Calculated properties

ordered Ta0.5Nb0.5Se4 (P422, #89) by DFT (PBE) => unit-cell volume (10 atoms) 232.0 Å³
VMoSe3Te (P3m1) by r2SCAN+D3(BJ) => unit-cell volume 129.4 Å³, number of formula units Z 1